compound, symmetry, system, functional, remark, result
barium aluminum sulfide (BaAl₄S₇), Pmn2₁, "aluminum vacancy, Wyckoff site 4b, x = 0.25, y = 0.18, z = 0.42, growth conditions minimizing the defect formation energy", r2SCAN with HSE06 band edges, -, formation energy with Fermi level at valence band top (charge +3) -0.39 eV; formation energy with Fermi level at valence band top (charge +2) -0.12 eV; formation energy with Fermi level at valence band top (charge +1) 0.57 eV; formation energy with Fermi level at valence band top (charge 0) 2.22 eV; formation energy with Fermi level at valence band top (charge -1) 3.33 eV; formation energy with Fermi level at valence band top (charge -2) 5.78 eV
magnesium nickel oxide (MgNiO₂), I4₁/amd, -, r2SCAN+U, -, net moment 0.00 μB per atom
tin lead silicide (Sn₂Pb₅Si), P3m1, -, PET-OMat-S (machine-learned potential), -, energy of formation 0.29 eV per atom
SrSnSe2F, P4/nmm, -, DFT (r2SCAN), -, permittivity at 633 nm (ε1) 2.7; permittivity at 633 nm (ε2) 2.2
BaAg₅ intermetallic, P6/mmm, -, DFT (r2SCAN), -, bulk modulus 62 GPa
titanium niobium ruthenium boride (TiNb₅Ru₁₀B₄), P4/m, -, DFT (r2SCAN), -, field gradient Vzz (Ti) -1.36 ×10²¹ V/m²; field gradient's asymmetry (Ti) 0.00; quadrupole coupling size (Ti) 8.11 MHz; highest NQR line (Ti) 1.74 MHz; field gradient Vzz (B) -0.11 ×10²¹ V/m²; field gradient's asymmetry (B) 0.93
strontium ruthenium carbide (Sr₃RuC₄), C2/m, -, DFT (r2SCAN), -, reflectance (450 nm) 33 %; reflectance (550 nm) 41 %; reflectance (633 nm) 37 %; reflectance (650 nm) 38 %
BiGaSeO6, P-31c, -, DFT (r2SCAN), -, "electrons per atom (filled shells, Bi 6s) 1.9; band centre from the valence band top (filled shells, Bi 6s) -8.42 eV; electrons per atom (filled shells, Bi 6p) 1.2; band centre from the valence band top (filled shells, Bi 6p) -4.52 eV; electrons per atom (filled shells, Ga 4s) 0.5; band centre from the valence band top (filled shells, Ga 4s) -6.78 eV"
rubidium lithium manganese bromide (Rb₄LiMn₃Br₁₂), Im3̄m, -, hybrid DFT (HSE06), -, calculated band gap 0.00 eV
CrCsAs₂O₇, P2₁/c, -, hybrid DFT (HSE06), -, calculated least direct gap 4.37 eV
silver chromium tin selenide (AgCrSnSe₄), Imma, -, DFT (r2SCAN), "may be too low, without LO-TO splitting", highest phonon frequency 272 cm-1
SiO₂(101) (I4̄2d)/InF₃(0001), -, -, r2SCAN+rVV10, -, shortest distance across 1.58 Å
Sc₈CoCu₂ intermetallic, C2/m, "(001)-oriented surface, outermost layer Sc, subsurface Sc and Cu", DFT (r2SCAN), -, moment within spheres of topmost atoms (Co) 0.99 μB
Sr₂NiSe₃O₉, P1̄, -, r2SCAN+U, -, elastic constant (C24) 6.3 GPa; elastic constant (C25) -1.5 GPa; elastic constant (C26) 3.7 GPa; elastic constant (C34) 1.8 GPa; elastic constant (C35) 2.4 GPa; elastic constant (C36) -4.4 GPa
PdCuGa6, C2/m, -, DFT (r2SCAN), -, field gradient Vzz (Pd) -2.58 ×10²¹ V/m²; field gradient's asymmetry (Pd) 0.33; quadrupole coupling size (Pd) 41.2 MHz; highest NQR line (Pd) 12.1 MHz; field gradient Vzz (Cu) -3.00 ×10²¹ V/m²; field gradient's asymmetry (Cu) 0.21
LaInO₃(110)/CaPdF₆(011̄2) heterostructure, -, -, r2SCAN+rVV10 with HSE06 band edges, -, valence offset (film less substrate) 2.82 eV; conduction offset (film less substrate) 2.73 eV
BaAg₂Ga intermetallic, R3̄m, -, DFT (r2SCAN), -, mean Bader charge (Ba) 1.26 e; mean Bader charge (Ag) -0.55 e; mean Bader charge (Ga) -0.17 e
TiO(201̄)/AcOBr(001), -, -, r2SCAN+rVV10, -, shortest distance across 2.86 Å; interface dipole 0.09 eV
C₁₆H₁₆N₂S₂, P1̄, -, hybrid DFT (HSE06), -, calculated band gap 3.68 eV
zinc beryllium selenide (Zn₃BeSe₄), P4̄3m, nickel replacing zinc, r2SCAN with HSE06 band edges, -, zero phonon line (hole capture at charge -1) 1.88 eV; relaxation energy (hole capture at charge -1) 0.25 eV; mean phonon energy (hole capture at charge -1) 31 meV; lower bound on the Huang Rhys factor (hole capture at charge -1) 8.1; classical barrier to nonradiative capture (hole capture at charge -1) 2.65 eV; emission peak if radiative (hole capture at charge -1) 1.63 eV
AlVO4, C2/m, "N on O's site, site 4i at 0.14 0 0.01", hybrid DFT (HSE06), further charges may be stable, transition level above valence band (+3/+2) 1.31 eV; transition level below conduction band (+3/+2) 2.56 eV; transition level above valence band (+2/-1) 1.96 eV; transition level below conduction band (+2/-1) 1.91 eV
vanadium sulfide (V₇S₁₂), C2/m, -, r2SCAN+rVV10, -, log moment slope with log volume 2.10; hydrostatic bulk modulus 54.6 GPa
chromium cobalt phosphide (CrCo₃P₂), P2₁/m, -, DFT (r2SCAN), -, calculated band gap 0.00 eV
HfH₂(101)/ThOSe(001), -, -, r2SCAN+rVV10, -, shortest distance across 2.71 Å; interface dipole -0.90 eV
Ba₅Si₂N₆, P2₁2₁2₁, "lanthanum replacing barium, Wyckoff 4a, (x, y, z) = (0.09, 0.63, 0.01), μ_i fixed by the compound's decomposition products", r2SCAN with HSE06 band edges, further charges may be stable, formation energy with Fermi level at valence band top (charge +1) -1.27 eV; formation energy with Fermi level at valence band top (charge -1) 3.48 eV
VPtNi intermetallic, P6̄m2, -, vdW-DF, -, energy of formation -0.35 eV per atom
SrYB12, P4/mmm, -, DFT (r2SCAN), -, states at the Fermi level per eV per atom of its element (Sr 4d) 0.087; states at the Fermi level per eV per atom of its element (Y 4d) 0.38; states at the Fermi level per eV per atom of its element (B 2p) 0.039
cobalt vanadium sulfide (CoV₂S₄), C2/m, "(201̄)-oriented surface, outermost layer S, subsurface VS", DFT (r2SCAN), -, outer atoms move out from slab middle (S) 0.07 Å
Li3Cd2SiAs, P-4m2, -, DFT (r2SCAN), -, bulk modulus 50 GPa
HfRhIr2, P4/mmm, -, DFT (r2SCAN), -, energy of formation -0.83 eV per atom
VNb₃C₂P₂, P3m1, -, DFT (r2SCAN), -, interband ε2 (0.5 eV) 54; interband ε2 (0.75 eV) 42; interband ε2 (1 eV) 39; interband ε2 (1.25 eV) 32; interband ε2 (1.5 eV) 23; interband ε2 (2 eV) 20
MgSi₀.₃₇₅Ge₀.₆₂₅P₂, I4̄2d, randomly mixed alloy, DFT (r2SCAN), -, mixing energy 0.8 meV/atom; interaction parameter 0.013 eV per shared site; density 2.73 g/cm³; volume above Vegard's law 0.0 %